{"formula": "barium strontium silver selenide Ba3SrAg4Se6", "sg": "#8", "case": "(100) in-plane biaxial strain of -0.5%", "xc": "DFT-HSE06", "lattice constant a [Å]": 16.29, "lattice constant b [Å]": 4.374, "lattice constant c [Å]": 12.89, "density [g/cm³]": 5.983, "mean distance to the nearest neighbour [Å]": 2.863, "shortest distance from Sr to its first shell of neighbours [Å]": 3.099}